First-principles data

## Tb3FeGaS7 (#173)
HSE06 results
remark: 4f levels left out
calculated band gap: 2.49 eV

## Gd2Sc2Tl2O (#139)
r2SCAN results
quadrupole coupling size (O): 1.03 MHz
highest NQR line (O): 0.309 MHz

## TiFe (#221)
MS2 results
spin moment of Ti: 0.00 μB
spin moment of Fe: 0.00 μB

## LaMg3N3 (#13)
r2SCAN results
formation energy: -1.03 eV/atom

## Na3MgHgSbO6 (#5)
HSE06 results
calculated least direct gap: 2.89 eV

## CaI2 (P-3m1)
PBE+D3 results
lattice constant a: 4.434 Å
lattice constant c: 6.924 Å
experiment: a = 4.48 Å (CdI2 type)

## LiHgVO4 (#63), temperature: 300
Boltzmann equation in r²SCAN+rVV10 results
mean lattice thermal conductivity at 300 K by the Boltzmann equation in r2SCAN: 3.17 W/(m K)
lattice thermal conductivity in its worst direction at 300 K by the Boltzmann equation in r2SCAN: 2.34 W/(m K)
ratio of the lattice thermal conductivity in r2SCAN with dispersion forces at 300 K in the best direction to that in the worst: 1.56
mean width of the phonons, as a share of their frequency, in r2SCAN with dispersion forces at 300 K: 3.6 %
share of the lattice thermal conductivity that is tunnelling between modes at 300 K by the Boltzmann equation in r2SCAN: 9.68 %

## Cu2ZnGeS4 (#31), at a pressure of 12 GPa
HSE06 results
volume: 16.6 Å³/atom

## CsCuO (#63), temperature: 300
r²SCAN+U results
lattice thermal conductivity along c at 300 K by the Boltzmann equation in r2SCAN+U: 2.25 W/(m K)

## Cu6TaNbSe8 (#216), point defect Cu_Ta
r²SCAN with HSE06 band edges results
transition level above valence band (-1/-2): 2.00 eV
transition level below conduction band (-1/-2): 0.30 eV

## TaCl4 (#12)
r²SCAN+SOC results
remark: The undoped crystal's own electrons and holes change the coefficient by 10 μV/K or more up to 10¹⁹ per cm³ at 900 K, and the second set's often at heavier doping and lower temperature too. Those values, of which some even have their sign reversed, hang on the gap, and on giving electrons and holes the same relaxation time. r2SCAN usually makes a gap too narrow. HSE06 gives these bands a gap of 2.09 eV; The holes are so heavy that they may hop rather than move in bands, which the calculation assumes
undoped Seebeck coefficient (900 K): -804 μV/K

## KLi2As (#59)
HSE06 results
volume: 23.2 Å³/atom

## ZrSe5 (Cmcm)
r²SCAN+D3(BJ) results
remark: without LO-TO splitting
highest zone-center phonon: 308 cm-1

## CsBaFe2Br8 (#1)
r²SCAN+U+rVV10 shifted to the HSE06 gap results
refractive index at 589 nm (at 18° from b): 1.91
refractive index at 589 nm (at 23° from a): 1.96
refractive index at 589 nm (at 15° from c): 2.01

## La2Pd2O5 (#84)
r2SCAN results
electron Frohlich coupling: 2.12
electron polaron binding: 94 meV
electron polaron mass: 2.0 m_e
mean longitudinal polar phonon: 43 meV

## VRuPdAu (#47)
WC results
remark: doubtful: it includes the strain energy of another functional's geometry
formation energy: -0.02 eV/atom